| Formula | Symmetry | System | Theory | Result |
|---|---|---|---|---|
| Na3Ba2NpSe6 | C2/m | - | r2SCAN+rVV10 | cohesive energy 4.09 eV/atom; density 4.98 g/cm³; formation energy with spin-orbit coupling -1.680 eV/atom |
| cubic ZrPtGe | F-43m | at 3 gigapascals | rMGGAC | theoretical smallest direct gap 2.084 eV |
| Nb6GaC4 | P63/mmc | - | r2SCAN | mean ε2 of the transitions between bands from 800 to 2500 nm 46.9; mean absorption of a small sphere in water from 700 to 1350 nm 4.2 μm² per μm³; mean absorption of a small sphere in water from 400 to 700 nm 13.1 μm² per μm³ |
| P42/mnm V8N(100) on P42/mnm RuO2(110) | - | - | r2SCAN+rVV10 | work of separation 5.63 J/m²; shortest distance across 1.84 Å; contact potential -0.69 eV |
| tetragonal Ti5Si4 | P41212 | T/K = 600 | r2SCAN | frequency below which heat is carried (50%) 91 cm-1; frequency below which heat is carried (90%) 162 cm-1 |
| trigonal KInNbCl6 | P-31c | - | r2SCAN+rVV10 | energy above hull 106 meV/atom; cohesive energy 3.64 eV/atom; density 2.84 g/cm³ |
| tetragonal Sr3Cu2Fe2O5S2 | I4/mmm | - | r2SCAN | Neel temperature 677 K; mean field temperature 1430 K; Curie Weiss temperature -1530 K; magnon bandwidth 154 meV; fastest magnon speed 54 km/s |
| cubic MnCu2Ga | Fm-3m | initialized in the I4/mmm phase | PBEsol | volume 12.5 Å³ per atom |
| triclinic Li8Ba16Sc8AlSi15 | P1 | - | r2SCAN | volume 29.0 Å³ per atom |
| CrIrPd2 | P4/mmm | - | r2SCAN | field gradient Vzz (Cr) 1.07 ×10²¹ V/m²; field gradient's asymmetry (Cr) 0.00; quadrupole coupling size (Cr) 3.88 MHz; highest NQR line (Cr) 1.94 MHz; field gradient Vzz (Pd) -3.34 ×10²¹ V/m² |
| monoclinic Zr3PdNi3P4 | Pm | - | r2SCAN | mean distance from the P site to its first shell of neighbours 2.527 Å |
| monoclinic Rh2IrAl8 | Cm | - | r2SCAN | interband ε2 (0.5 eV) 58; interband ε2 (0.75 eV) 46; interband ε2 (1 eV) 31; interband ε2 (1.25 eV) 20; interband ε2 (1.5 eV) 15; interband ε2 (2 eV) 14 |
| orthorhombic MnHfSb2O8 | Cmmm | - | r2SCAN+U and HSE06 | strongest infrared line 364 cm-1; strongest infrared line's intensity 2883 km/mol; total infrared intensity 10421 km/mol; highest polar longitudinal frequency 826 cm-1 |
| monoclinic Mg2Hg2Se3S | Pm | - | r2SCAN | mean electron mass 0.14 electron masses |
| hexagonal BaMg7O8 | P-6m2 | - | AM05 | energy of formation -2.39 eV per atom |
| triclinic Tl4HfS4 | P-1 | - | HSE06 | theoretical least direct gap 2.13 eV; theoretical band gap with spin-orbit coupling 1.94 eV; theoretical least direct gap with spin-orbit coupling 2.01 eV |